First-principles data

With r2SCAN+rVV10, we obtain for Y5SnTe4 in I4/m a unit-cell volume of 584.6 Å³ and a number of atoms in the cell of 20.

With r2SCAN meta-GGA, we obtain for SnIn₃Cu₂Au₂ in Pmm2, #25 a unit-cell volume of 157.1 Å³ and a number of atoms in the cell of 8.

With DFT (PBEsol), we obtain for Sn₂Ta in Fddd, #70 a unit-cell volume of 1049 Å³, a number of formula units Z of 16 and a volume per atom of 21.85 Å³.

Calculations on ZrRhSb in F-43m with HSE06+D3 yield a unit-cell volume of 236.2 Å³, a number of formula units Z of 4 and a volume per atom of 19.68 Å³.

With PET-MAD-S 1.6 (machine-learned potential), we obtain for HfSi₅C₄Ge₂ in Pmm2, #25 a unit-cell volume (12 atoms) of 170.0 Å³ and a volume per atom of 14.17 Å³.

Calculations on ZrHfC2 in R-3m with optB86b-vdW yield a unit-cell volume (hexagonal axes, 12 atoms) of 152.1 Å³ and a volume per atom of 12.68 Å³.

With WC, we obtain for Bi₂Mg₆N in Fm-3m, #225 a unit-cell volume of 745.7 Å³ and a number of atoms in the cell of 36.

With DFT (PBE), we obtain for Ni₂V₂Ta₂C in I-4m2, #119 a unit-cell volume of 722.4 Å³, a number of formula units Z of 8 and a volume per atom of 12.90 Å³.

With r2SCAN meta-GGA, we obtain for Mo₂WTa in Imm2, #44 a unit-cell volume (8 atoms) of 129.5 Å³.

Calculations on PdTa₂Sb₃ in P-4m2, #115 with HSE06 hybrid DFT yield a unit-cell volume (Z = 1) of 120.6 Å³ and a volume per atom of 20.09 Å³.

Calculations on PtYb in Pm-3m, #221 with r2SCAN meta-GGA (remark: doubtful) yield a unit-cell volume (2 atoms) of 40.69 Å³.

Calculations on WLaBaNaO₆ in F-43m, #216 with DFT (PBEsol) yield a unit-cell volume of 620.3 Å³ and a number of atoms in the cell of 40.

With DFT (PBEsol), we obtain for Zr₄MgO₈ in R-3m, #166 a unit-cell volume (hexagonal axes) of 535.7 Å³, a number of formula units Z of 3 and a volume per atom of 13.73 Å³.

With DFT (PBEsol), we obtain for ScPt2Zn in Fm-3m a unit-cell volume (Z = 4) of 249.5 Å³.

With OFR2, we obtain for HfScN in P-6m2, #187 a unit-cell volume of 91.09 Å³ and a number of atoms in the cell of 6.

Calculations on Zr₃HfO₈ in Amm2, #38 with SevenNet-0 (machine-learned potential) yield a unit-cell volume (24 atoms) of 279.0 Å³.